DFT results

formula & space group & functional & result \\
\hline
Cs8Au5I & I-4 & r²SCAN & E_hull 26 meV per atom; cohesive energy Ec 2.20 eV per atom; electronic density of states at the Fermi level N(EF) 0.84 per eV per atom; γ_band 27.7 mJ/(mol K²); density 5.52 g cm⁻³; ΔEf with SOC -0.461 eV per atom \\
Sc2Ga2Al3 & C2/m & r²SCAN & E_hull 52 meV per atom; cohesive energy Ec 3.99 eV per atom; electronic density of states at the Fermi level N(EF) 0.45 per eV per atom; γ_band 7.42 mJ/(mol K²); density 4.13 g cm⁻³ \\